Calculations on the ordered Zr0.5Ti0.5O2 (010) surface (P21/m, no. 11) (film thickness 3.8 Å) with DFT (PBEsol) yield an E_vac − E_CBM of 3.54 eV.
Calculations on a sheet of HfSn2S4Se2 with DFT (PBE) (remark: doubtful) yield an E_vac − E_CBM of 5.70 eV.
With DFT-LDA, we obtain for a sheet of HfSe2 (hafnium diselenide) (P63/mmc, no. 194) (2-layer stack) an E_vac − E_CBM of 5.89 eV.
With r2SCAN meta-GGA, we obtain for the gamma-yttrium disilicate (010) surface (film thickness 10.8 Å) an E_vac − E_CBM of 1.92 eV.
With LAK, we obtain for the (110) surface of beta-HgS (F-43m) (22.9 Å film) an E_vac − E_CBM of 5.34 eV.
Calculations on a sheet of WSSe with HSE06 hybrid DFT (remark: doubtful) yield an E_vac − E_CBM of 3.08 eV.
With DFT (PBEsol), we obtain for a sheet of BiSb5Se3Te6 (+1.5% uniaxial strain along a shortest lattice vector) an E_vac − E_CBM of 4.52 eV.
With revTPSS, we obtain for a sheet of ordered PbSe0.5S0.5 an E_vac − E_CBM of 2.94 eV.
Calculations on a sheet of In5GaS6 with HSE06@PBE (remark: doubtful) yield an E_vac − E_CBM of 4.12 eV.
Calculations on the ordered PbSe0.6Te0.4 (100) surface (C2/m, no. 12) (film thickness 19.1 Å) with DFT-LDA yield an E_vac − E_CBM of 4.33 eV.
With DFT-LDA, we obtain for the titanium dioxide-II (100) surface (film thickness 4.6 Å) an E_vac − E_CBM of 4.98 eV. In the lab, TiO2 (rutile, P42/mnm) shows a surface electron affinity of 3.9 eV (approximate).
With DFT (PBEsol), we obtain for the (010) surface of Cu2SnS3 (Cc) (11.4 Å film) an E_vac − E_CBM of 4.85 eV.
Calculations on the (110) surface of zinc-blende CdTe (F-43m) (7.0 Å film) with LAK yield an E_vac − E_CBM of 3.66 eV. Measurements on CdTe (zinc blende, F-43m) find a surface electron affinity of 4.3 eV.
Calculations on the ordered Cd0.5Zn0.5Se (010) surface (Pmc21, no. 26) (film thickness 21.6 Å) with PBEsol+U yield an E_vac − E_CBM of 4.51 eV.
With DFT (PBEsol), we obtain for the LaSiGeTaO8 (100) surface (I-4m2, no. 119) (film thickness 6.9 Å) an E_vac − E_CBM of 4.12 eV.
With DFT (PBEsol), we obtain for the ordered Cd0.2Zn0.8Se (100) surface (I-4m2, no. 119) (film thickness 4.0 Å) an E_vac − E_CBM of 3.52 eV.
With DFT (PBEsol), we obtain for the orthorhombic gadolinium scandate (001) surface (film thickness 8.2 Å) an E_vac − E_CBM of 2.84 eV.
With PBE+D3, we obtain for a (10-10) film of GaN (gallium nitride) (≈14-Å-thick layer) an E_vac − E_CBM of 3.85 eV.
With DFT-LDA, we obtain for a sheet of MoTe2 (two layers, parallel, Te over Te) an E_vac − E_CBM of 3.96 eV.
Calculations on the ordered In0.5Al0.5Sb (11-20) surface (R3m, no. 160) (film thickness 4.5 Å) with DFT (PBEsol) yield an E_vac − E_CBM of 3.84 eV.
With HSE06@PBE, we obtain for the GeSi2N4 (010) surface (P21/m, no. 11) (film thickness 4.5 Å) an E_vac − E_CBM of 5.02 eV.
Calculations on a sheet of Na2ReI4Br2 with r2SCAN meta-GGA yield an E_vac − E_CBM of 4.89 eV.
With DFT (PBE), we obtain for the Ga3P2As (100) surface (I-4m2, no. 119) (film thickness 3.9 Å) an E_vac − E_CBM of 3.50 eV.
With DFT-LDA, we obtain for the (11-20) surface of HgGaAlO4 (R3m) (7.8 Å film) an E_vac − E_CBM of 5.59 eV.
With HSE06@PBE, we obtain for the LaAgO2 (11-20) surface (R-3m, no. 166) (film thickness 3.8 Å) an E_vac − E_CBM of 1.56 eV.
Calculations on the Ge3C (11-20) surface (P3m1, no. 156) (film thickness 7.2 Å) with DFT (PBE) yield an E_vac − E_CBM of 4.19 eV.
Calculations on the (100) surface of rutile HfO2 (P42/mnm) (7.2 Å film) with HSE06@PBE yield an E_vac − E_CBM of 3.06 eV. When HfO2 (phase not stated) is measured, the surface electron affinity is 2.5 eV.
Calculations on the InGa2N3 (100) surface (Cmc21, no. 36) (film thickness 5.0 Å) with HSE06@PBE yield an E_vac − E_CBM of 4.63 eV.
Calculations on a sheet of MoSeTe with revTPSS (remark: doubtful) yield an E_vac − E_CBM of 3.42 eV.
With DFT (PBE), we obtain for a sheet of Bi2BrICl4 (isotropic in-plane strain of +1%) (remark: doubtful) an E_vac − E_CBM of 4.25 eV.
Calculations on the ordered Ge0.75Si0.25 (110) surface (C2/m, no. 12) (slab thickness 7.6 Å, H-passivated) with DFT (PBEsol) yield an E_vac − E_CBM of 3.25 eV.
Calculations on a sheet of InS (indium monosulfide) with r2SCAN+D3(BJ) yield an E_vac − E_CBM of 4.41 eV.